First-principles data

Cs2SiSe2S (C2/m)
functional: r2SCAN+rVV10
atomic volume: 35.2 A^3/atom